{"formula": "Cu2PbTe3", "sg": "Imm2, No. 44", "xc": "PBEsol", "lowest optical phonon at the zone centre (negative if imaginary) [cm⁻¹]": 32.62}
{"formula": "Sc4CoPt2", "sg": "R-3m, No. 166", "xc": "r2SCAN", "nearest neighbours (Sc–Pt) [Å]": 2.76, "nearest neighbours (Sc–Co) [Å]": 2.78}
{"formula": "indium(II) selenide (InSe)", "sg": "C2/m, No. 12", "xc": "r²SCAN+rVV10", "density [g/cm³]": 4.82, "energy above competing phases [meV/atom]": 44, "cohesive energy [eV/atom]": 3.28, "lab value": "InSe (phase not stated): density 5.55 g/cm³"}
{"formula": "Sn8Ge7Si", "sg": "P3m1", "case": "+0.5% biaxial strain in the (11-20) plane", "xc": "PBEsol", "density of states within about 0.4 eV of the Fermi level [states/eV per atom]": 0.161, "energy relative to the unstrained cell [meV/atom]": 0.356, "mean in-plane stress, positive in tension [GPa]": 0.472}
{"formula": "RbV(HPO3)2", "sg": "Cmc2_1, No. 36", "xc": "r²SCAN+U", "mean spins with what they induce (V) [μB]": 2}
{"formula": "monoclinic Ta6S(10-1)/monoclinic HfZrO4(001) [ferroelectric hafnia (100)] stack", "xc": "r²SCAN+rVV10", "shortest distance across [Å]": 2.06, "interface dipole [eV]": -0.478}
{"formula": "VWIrPt", "sg": "Pmmm, No. 47", "xc": "HSE06", "lowest optical phonon at the zone centre (negative if imaginary) [cm⁻¹]": 90.42}
{"formula": "L12 Au3Cu", "case": "Cd-on-Au substitution, substituted fraction x = 1/24", "xc": "AM05", "density of states within about 0.4 eV of the Fermi level [states/eV per atom]": 0.301}
{"formula": "Sr2Ir2InSi", "sg": "P4mm, No. 99", "xc": "HSE06", "formation energy [eV/atom]": -0.60}
{"formula": "Ta3Nb4Zn", "sg": "P4/mmm", "xc": "r2SCAN", "elastic constant (C11) [GPa]": 236, "elastic constant (C12) [GPa]": 167, "elastic constant (C13) [GPa]": 145, "elastic constant (C33) [GPa]": 242, "elastic constant (C44) [GPa]": 41.1, "elastic constant (C66) [GPa]": 65.9}
{"formula": "NaPb2IO6 (110) surface", "sg": "Pa-3, No. 205", "xc": "r2SCAN", "surface energy [J/m2]": 0.59}
{"formula": "tungsten(IV) telluride (WTe2)", "sg": "R3m, No. 160", "case": "p-type transport", "xc": "HSE06 + SOC", "Seebeck coefficient at 900 K (doping 1e+18 per cm³) [μV/K]": 429, "Seebeck coefficient at 900 K (doping 1e+19 per cm³) [μV/K]": 411, "Seebeck coefficient at 900 K (doping 1e+20 per cm³) [μV/K]": 222, "Seebeck coefficient at 900 K (doping 1e+21 per cm³) [μV/K]": 87}
{"formula": "Ba2ZrTe2S2", "sg": "I4/mmm, No. 139", "xc": "r²SCAN+rVV10", "electron mass (in the ab plane) [m_e]": 0.21}
{"formula": "C15H15NO4", "sg": "P-1, No. 2", "xc": "r²SCAN+rVV10", "field gradient Vzz (N) [×10²¹ V/m²]": -10.5, "field gradient's asymmetry (N)": 0.41, "quadrupole coupling size (N) [MHz]": 5.19, "highest NQR line (N) [MHz]": 4.43}
{"formula": "tin hexaselenohypodiphosphate (Sn2P2Se6)", "sg": "P2_1/c, No. 14", "case": "O-on-Se substitution, crystallographic site 4e, x/a = 0.1, y/b = 0.19, z/c = 0.94", "xc": "r²SCAN+rVV10 with HSE06 band edges", "transition level above valence band (0/-2) [eV]": 1.42, "transition level below conduction band (0/-2) [eV]": 0.29}
{"formula": "β-W(100)/orthorhombic ScAlN2(010) [wurtzite (10-10)] stack", "xc": "r²SCAN+rVV10", "remark": "this method failed a lab check: work of separation", "work of separation [J/m²]": 3.33}